DFT results

GdLaCl6 (No. 146) by r²SCAN+U, at the ground state's structure → predicted Ce³⁺ 5d level position below the host CBM 0.91 eV
CaLa2Gd2MgSi2O12 (I41/acd) by r²SCAN+U, at the ground state's structure → predicted Ce³⁺ 5d level position below the host CBM 0.28 eV